GaNiHf (P-62m, no. 189), biaxial ε∥ = -3%, (0001) plane / DFT (r2SCAN) / mean atomic volume: 15.0 Å³/atom
calcium azide (Fddd, no. 70), carbon-on-nitrogen substitution (C_N), Wyckoff position 16g (0.12, 0.12, 0.5), in equilibrium with the host's decomposition products / r²SCAN with HSE06 band edges (remark: further charges may be stable) / defect formation energy of the 0 charge state for EF at the valence band edge: 1.89 eV / defect formation energy of the -1 charge state for EF at the valence band edge: 4.27 eV